First-principles data

formula; symmetry; system; functional; remark; most positive stable charge state [e]; min. stable charge state [e]
wurtzite GaN; P63mc; Cd on Ga's site next to S on N's site; HSE06; shallow levels aren't counted; 1; 0